1. TaW$_{17}$MoS$_{35}$ (space group No. 8): HSE06 hybrid DFT calculated bandgap energy 0.99 eV
2. Rb$_2$Mo$_3$O$_{10}$ (space group No. 15): HSE06 hybrid DFT calculated bandgap energy 4.91 eV